PBEsol gives the Ca₂Pd(101̄0) surface (space group P6̄2m) (20.5 Å film) a calculated electronic band gap of 0.00 eV. PBEsol gives SrYAl₄ (space group F4̄3m) (+1% biaxial strain in the (110) plane, other dimensions held) a calculated electronic band gap of 0.00 eV. HSE06 gives PuBe₄H₁₂ (space group Im3̄) a calculated electronic band gap of 3.06 eV. r2SCAN predicts that Pb3Ru3O10 (space group Imm2) has a calculated electronic band gap of 0.00 eV. HSE06 gives C13H19NO2 (space group P-1) a calculated electronic band gap of 4.37 eV. r2SCAN predicts that Sr₃In₂P₄ (space group Pnnm) has a calculated electronic band gap of 0.99 eV. HSE06 predicts that BeSi₃B₂₁P₃ (space group Pm) has a calculated electronic band gap of 1.96 eV. LDA predicts that In₄AlN₂Sb₃ (space group R3m) (on the lattice of In4AlN2As3) has a calculated electronic band gap of 0.00 eV. Measurements on VRu (Pm-3m) find a band gap of 0 eV (CsCl type, a metal, no gap). r2SCAN+D3(BJ)-ATM predicts that B2 VRu (space group Pm-3m) has a calculated electronic band gap of 0.00 eV. HSE06 gives HgZn2Sb3 (space group P21/c) a calculated electronic band gap of 0.59 eV. r2SCAN+rVV10 gives AgCuAl2O4 (space group P-6m2) (-1% biaxial strain in the (0001) plane) a calculated electronic band gap of 1.30 eV. HSE06 gives Sr₂Ge₃Se₈ (space group C2/m) a calculated electronic band gap of 0.55 eV. r2SCAN gives ZrCoGa₅ (space group P4/mmm) a calculated electronic band gap of 0.00 eV. rSCAN gives SbP₃ (space group R32) (on the lattice of AsP3) a calculated electronic band gap of 0.00 eV. HSE06 predicts that AgGaCl₃Br (space group P1) has a calculated electronic band gap of 4.58 eV. GW (G₀W₀@r2SCAN) predicts that Rb2Te5 (space group C2/m) has a calculated electronic band gap of 0.96 eV. r2SCAN+rVV10 predicts that AgIn₂PSe₂ (space group I4̄m2) has a calculated electronic band gap of 0.33 eV. HSE06 predicts that KNa₂AgBr₄ (space group Cmcm) has a calculated electronic band gap of 4.15 eV. r2SCANh predicts that Ba7CaPt8Te8O48 (space group P312) has a calculated electronic band gap of 3.64 eV. HSE06 gives BeC₄O₄·4H₂O (space group Cmcm) a calculated electronic band gap of 4.61 eV. r2SCAN+D3(BJ) gives InGa3P2Sb2 (space group P-4m2) (-3% biaxial strain in the (001) plane) a calculated electronic band gap of 0.47 eV. As measured, KTa0.5Nb0.5O3 (alloy) has a band gap of 3.6 eV. G0W0 with spin-orbit coupling gives ordered KTa₀.₅Nb₀.₅O₃ (space group R3m) a calculated electronic band gap of 4.02 eV. HSE06 predicts that Gd(SeO3)F (space group P-1) has a calculated electronic band gap of 5.73 eV. r2SCAN gives ZrPd₈Cu₂ (space group C2/m) a calculated electronic band gap of 0.00 eV.